* AgBi$_2$O$_6$Sb (space group No. 14): r²SCAN+rVV10 ρ 8.54 g/cc, energy above the convex hull of competing phases 24 meV/atom, atomisation energy per atom 4.11 eV atom⁻¹
* HfS$_4$Zr (space group No. 12): r²SCAN and r²SCAN+rVV10 high-frequency dielectric constant 7.52, ε$_0$ − ε$_∞$ 20.5, real part of the refractive index 2.74, Δn 0.871, R (below E$_g$) 0.217, electronic polarisability 22.7 Å³ per formula unit
* Cu3Ag (space group C2/m): r2SCAN meta-GGA avg. Bader charge (Cu) 0.04 e, avg. Bader charge (Ag) -0.11 e
* Al$_7$Hf (space group No. 225): GGA-PBEsol lowest q = 0 optical phonon frequency ν$_{opt}$ (minus sign if imaginary) 88.06 1/cm, λ$_{ep}$ 0.586, electron mean free path λ (300 K) 6.987 nm
* Cl$_5$CuMn (space group No. 15): r²SCAN+U+rVV10 heat of formation -0.97 eV atom⁻¹
* Cs$_4$IrO$_3$S (space group No. 8): GGA-PBEsol heat of formation -1.10 eV atom⁻¹
* Al$_2$Cu$_4$SrZr (space group No. 187): r2SCAN meta-GGA avg. Bader vol. (Sr) 20.2 Å^3, avg. Bader vol. (Zr) 14.2 Å^3, avg. Bader vol. (Cu) 20.8 Å^3, avg. Bader vol. (Al) 12.7 Å^3
* Mg$_2$SnTe$_3$ (space group No. 164): HSE06 hybrid DFT c$_{44}$ 32.38 GPa, polycrystalline Poisson's ratio ν (Hill average) 0.260, longitudinal wave velocity of the polycrystalline aggregate 3.976 km s⁻¹, aggregate shear-wave velocity V$_S$ 2.265 km s⁻¹, Debye temperature from elastic constants 246.1 K